{"compound": "CrSb3Se4S4", "space_group": "C2/m", "method": "r²SCAN+rVV10", "volume of the conventional unit cell (24 atoms) [Å³]": 572.8}
{"compound": "Ti3O2N2H", "space_group": "#164", "method": "DFT-PBE", "unit-cell volume (Z = 1) [Å³]": 74.32, "volume per atom [Å³]": 9.290}
{"compound": "HfZrAlSi", "space_group": "#38", "method": "DFT-PBEsol", "cell volume (Z = 2) [Å³]": 144.2}
{"compound": "ScInSnS3", "space_group": "#11", "method": "r²SCAN+rVV10", "unit-cell volume [Å³]": 290.8, "number of formula units Z": 2}